{"compound": "3R-tungsten disulfide", "space_group": "R3m", "system": "sheared by +2.25% between the [11-20] and [0001] axes", "method": "vdW-DF-cx", "lowest optical phonon at the zone centre (negative if imaginary) [cm⁻¹]": 293.9}
{"compound": "intermetallic Hf3Zn2In", "space_group": "P4/mmm", "system": "+1% uniaxial strain parallel to [001]", "method": "r2SCAN meta-GGA", "lowest optical phonon at the zone centre (negative if imaginary) [cm⁻¹]": 62.81}
{"compound": "intermetallic WMnNiAl", "space_group": "F-43m", "method": "MACE-MPA-0 (machine-learned potential)", "lowest optical phonon at the zone centre (negative if imaginary) [cm⁻¹]": 105.8}
{"compound": "WAlSe4", "space_group": "C2/m", "method": "PET-MAD-S 1.6 (machine-learned potential)", "lowest optical phonon at the zone centre (negative if imaginary) [cm⁻¹]": 54.23}
{"compound": "intermetallic Ta2V3", "space_group": "Fmmm", "system": "under an applied pressure of 4 GPa", "method": "HSE06 hybrid DFT", "lowest optical phonon at the zone centre (negative if imaginary) [cm⁻¹]": 50.60}
{"compound": "MoRu2Zn", "space_group": "Fm-3m", "system": "at 10 GPa", "method": "r2SCAN meta-GGA", "lowest optical phonon at the zone centre (negative if imaginary) [cm⁻¹]": 167.6}
{"compound": "Ca3SbIBr2", "space_group": "P4/mmm", "method": "DFT (PBEsol)", "lowest optical phonon at the zone centre (negative if imaginary) [cm⁻¹]": 11.93}
{"compound": "NbPt2", "space_group": "Immm", "system": "+1.5% shear strain between [100] and [001]", "method": "r2SCAN meta-GGA", "lowest optical phonon at the zone centre (negative if imaginary) [cm⁻¹]": 104.6}
{"compound": "La6SbPSe4", "space_group": "C2/m", "method": "PET-OMat-S (machine-learned potential)", "lowest optical phonon at the zone centre (negative if imaginary) [cm⁻¹]": 72.23}
{"compound": "TiSn2S5Se", "space_group": "P3m1", "method": "r2SCAN+D3(BJ)", "lowest optical phonon at the zone centre (negative if imaginary) [cm⁻¹]": 22.85}
{"compound": "AlSc3Ru2", "space_group": "P4/mmm", "method": "vdW-DF2", "lowest optical phonon at the zone centre (negative if imaginary) [cm⁻¹]": 99.55}
{"compound": "K2CaZnSTe2", "space_group": "Cm", "method": "PET-OMat-S (machine-learned potential)", "lowest optical phonon at the zone centre (negative if imaginary) [cm⁻¹]": 58.15}